DFT results

With r²SCAN+rVV10, we obtain for Mg2SnSiAs4 (I-4) an elongation of the equilibrium shape of 1, a flatness of the equilibrium shape of 1.06, a share of the equilibrium shape on its main form of face of 35 %, a mean surface energy of the equilibrium shape of 0.841 J/m², a formation energy of a 5 nm particle of -0.234 eV per atom and a sphericity of the equilibrium shape of 0.94. With DFT (r2SCAN), we obtain for Sr<sub>3</sub>(PO<sub>4</sub>)<sub>2</sub> (No. 15) an elongation of the equilibrium shape of 1.03, a mean surface energy of the equilibrium shape of 0.66 J/m², a formation energy of a 5 nm particle of -3.053 eV per atom and a sphericity of the equilibrium shape of 0.911. With r²SCAN+rVV10, we obtain for ScIn<sub>2</sub> (No. 65) an elongation of the equilibrium shape of 1.04, a flatness of the equilibrium shape of 1.049, a mean surface energy of the equilibrium shape of 1.10 J/m², a formation energy of a 5 nm particle of -0.288 eV per atom and a sphericity of the equilibrium shape of 0.93.